Calculated properties

r2SCAN+rVV10 predicts that orthorhombic C4H4N4O2 (No. 56) has a carbon 2p occupation number per atom of 2.5, a mean energy of the filled carbon 2p states measured from the valence band edge of -5.83 eV, a hydrogen 1s occupation number per atom of 0.6, a mean energy of the filled hydrogen 1s states measured from the valence band edge of -6.69 eV, an oxygen 2p occupation number per atom of 4.4 and a mean energy of the filled oxygen 2p states measured from the valence band edge of -3.31 eV.
r²SCAN predicts that rhombohedral SiSn (No. 160) has a theoretical largest Eg near the Fermi energy of 0.672 eV and a theoretical energy gap between occupied and unoccupied states of 0.672 eV.
r²SCAN predicts that orthorhombic Pt5Rh6Ta (No. 65) has an intensity reflection coefficient at 450 nm of 67 %, an intensity reflection coefficient at 550 nm of 67 %, an intensity reflection coefficient at 633 nm of 72 % and an intensity reflection coefficient at 650 nm of 72 %.
r²SCAN predicts that tetragonal BaFKTe (No. 129) (remark: doubtful) has a mh* (harmonic average over directions) of 1.116 m₀.
r2SCAN+rVV10 predicts that rhombohedral RbNdO2(0001) on hexagonal ZnO(10-10) has a W_sep of 0.367 J/m^2, a d_min (film–substrate) of 3.08 Å and an interface dipole Δ of -2.78 eV.
HSE gives the Sr_Te defect in tellurium-oxygen glass (33.3 at.% Te and 66.7 at.% O) (site average) (remark: this method failed its lab check; a learned potential made the glass; the carrier often lies away from the defect) an acceptor ionization energy (0/−) of 2.17 eV, a charge-state transition level (0/−) under the CBM of 1.75 eV, a charge-state transition level (−/2−) referenced to the VBM of 1.00 eV, a charge-state transition level (−/2−) under the CBM of 2.93 eV, a charge-state transition level (0/2−) referenced to the VBM of 1.59 eV and a charge-state transition level (0/2−) under the CBM of 2.34 eV.
r2SCAN+U gives NiF3 (R-3) a shear modulus μ of 45.2 GPa, an elastic modulus (E) of 107 GPa, a Poisson ratio (ν) of 0.19, a theoretical density of 4.48 g/cc, a bulk modulus (K) of 52.7 GPa and a universal anisotropy index A^U of 2.1.
r2SCAN+rVV10 predicts that SrPa2S6 (P-31m) has a main component Vzz of the EFG tensor at S of -0.65 ×10²¹ V/m², a quadrupole asymmetry parameter for sulfur of 0.74, an abs(CQ) for S of 1.09 MHz and a highest pure quadrupole resonance frequency of sulfur of 0.590 MHz.
r²SCAN predicts that MoPd2Au (P4/mmm) has a bulk elastic modulus of 197 GPa.
GGA-PBEsol gives rhombohedral Ge7Si (No. 146) (remark: metallic, and in good metals electrons carry most of the heat; the lattice part leaves out scattering by electrons, so may be too high) a minimum optical phonon frequency ω_min at the Γ point (imaginary modes negative) of 75.45 cm-1, an isotropic average of the lattice thermal conductivity tensor at 300 K of 4.338 W/mK, a κL along the c axis at 300 K of 4.491 W/mK and a mean phonon thermal conductivity κph at 300 K, excluding phonon-isotope scattering of 4.484 W/mK.
r2SCAN+rVV10 gives GaSnON (Pca21) an exfoliation energy of 22.3 meV Å⁻², an E_exfoliation of 40 meV/atom and a single-layer ionisation potential of 5.83 eV.
r²SCAN predicts that tetragonal Ge2NiRhY (No. 129) has a main component Vzz of the EFG tensor at Y of 0.19 ×10²¹ V/m², a quadrupole asymmetry parameter for yttrium of 0.00, a main component Vzz of the EFG tensor at Rh of 1.57 ×10²¹ V/m², a quadrupole asymmetry parameter for rhodium of 0.00, a main component Vzz of the EFG tensor at Ni of -1.45 ×10²¹ V/m² and a quadrupole asymmetry parameter for nickel of 0.00.
r²SCAN gives orthorhombic La10Si17 (No. 44) a lanthanum 5d occupation number per atom of 2.3, a band center ε_5d − EF of occupied La states of -2.34 eV, a lanthanum 4f occupation number per atom of 0.2, a band center ε_4f − EF of occupied La states of -1.74 eV, a silicon 3p occupation number per atom of 2.8 and a band center ε_3p − EF of occupied Si states of -3.23 eV.
r²SCAN predicts that Zn0.29In0.27Ge0.23Sn0.21Ox glass (remark: a learned potential made the glass) has a dielectric constant κ (static) of 14.231.
r²SCAN gives a nearest-neighbor Sn_Ga–N_O pair in beta-Ga2O3 a charge-state transition level (2+/+) referenced to the VBM of 0.08 eV and a charge-state transition level (+/0) referenced to the VBM of 0.97 eV.
r²SCAN gives tetragonal CoLaTi (No. 129) an elastic modulus c11 of 124 GPa, an elastic modulus c12 of 74.9 GPa, an elastic modulus c13 of 65.8 GPa, an elastic modulus c33 of 111 GPa, an elastic modulus c44 of 22.2 GPa and an elastic modulus c66 of 39.8 GPa.